GaAlSb2 (R-3m, rhombohedral) was studied in PBEsol, where its E_f equals 0.02 eV/atom.
ZnTe (R3m) was studied in r²SCAN, where its E_f equals -0.56 eV/atom. When ZnTe (F-43m) is measured, the formation enthalpy is -28.5 kcal/mol (298 K).
SrAlSn (P6_3mc, hexagonal) was studied in r²SCAN, where its E_f equals -0.50 eV/atom.
Within r²SCAN+rVV10, K4Hf3Se14 (C2/c, monoclinic) is found to have an E_f of -1.15 eV/atom.
Fe2GeS4 (P-42m, tetragonal) was studied in r²SCAN, where its E_f equals -0.50 eV/atom.
Within r²SCAN+rVV10, Cs2NbO3F (Cm) is found to have an E_f of -2.81 eV/atom.
Within r²SCAN+D4, Te6O11Cl2 (P21) is found to have an E_f of -1.05 eV/atom.
Within r²SCAN, NaCu3TiS4 (P-43m, cubic) is found to have an E_f of -0.94 eV/atom.
LiBO2 (Cmc2_1, orthorhombic) was studied in r²SCAN, where its E_f equals -2.54 eV/atom. When LiBO2 (P21/c) is measured, the formation enthalpy is -246.7 kcal/mol (298 K).
Within r²SCAN+rVV10, ZnV2O6 (C2) is found to have an E_f of -2.32 eV/atom.
Within r²SCAN, Mg2BeSe3 (Imm2, orthorhombic) is found to have an E_f of -1.24 eV/atom.
Within r²SCAN+rVV10, tetragonal CoSe is found to have an E_f of -0.20 eV/atom. When CoSe (P63/mmc) is measured, the formation enthalpy is -0.317 eV/atom (298 K).
Within PBE, Rb2PbO3 (Cmc2_1, orthorhombic) is found to have an E_f of -1.19 eV/atom.
PbSO4 (P3221) was studied in r²SCAN, where its E_f equals -1.56 eV/atom. When PbSO4 (BaSO4 type, Pnma) is measured, the formation enthalpy is -219.9 kcal/mol (298 K).
Within LDA, Li2CuAs (P6_3/mmc, hexagonal) is found to have an E_f of -0.55 eV/atom.
Within r²SCAN, NbMoSeS2 (P-1, triclinic) is found to have an E_f of -0.99 eV/atom.
Within r²SCAN+rVV10, Mg2CrAsSe (P4/nmm, tetragonal) is found to have an E_f of -0.85 eV/atom.
Within r²SCAN+rVV10, Hg3Ga4Se9 (C2, monoclinic) is found to have an E_f of -0.54 eV/atom.
Within PBEsol, Li3RhGe (R3m, rhombohedral) is found to have an E_f of -0.41 eV/atom.
PbBi2O4Br2 (Cmce, orthorhombic) was studied in r²SCAN+rVV10, where its E_f equals -0.95 eV/atom.
Within HSEsol, Fr2TlScCl6 (P2_1, monoclinic) is found to have an E_f of -2.01 eV/atom.
C15 TaV2 (Fd-3m) was studied in PBEsol, where its E_f equals -0.11 eV/atom.
La2Pd7Au3 (R3m, rhombohedral) was studied in r²SCAN+rVV10, where its E_f equals -0.63 eV/atom.
Within r²SCAN, Zr3Tl (Pm-3m, cubic) is found to have an E_f of -0.15 eV/atom.
Ta5VS4 (Aem2) (no spin) was studied in r²SCAN+rVV10, where its E_f equals -0.86 eV/atom.
Na2O (Pnma) was studied in r²SCAN, where its E_f equals -1.27 eV/atom. In the lab, Na2O (Fm-3m) shows a formation enthalpy of -99 kcal/mol, or -1.43 eV/atom (298 K).
Within r²SCAN+U, Cs3Mn4F16 (P-1, triclinic) is found to have an E_f of -2.89 eV/atom.
Sb2SeS2 (P2_1, monoclinic) was studied in r²SCAN+rVV10, where its E_f equals -0.26 eV/atom.
SrCd2 (Imma) was studied in r²SCAN, where its E_f equals -0.39 eV/atom.
Within r²SCAN+rVV10, YBrCl4 (P21) (no spin) is found to have an E_f of -1.83 eV/atom.
Ta2Nb3 (R-3m, rhombohedral) was studied in PBE+rVV10L, where its E_f equals -0.01 eV/atom.
Within r²SCAN, LiAlS2 (P4_32_12, tetragonal) is found to have an E_f of -1.45 eV/atom.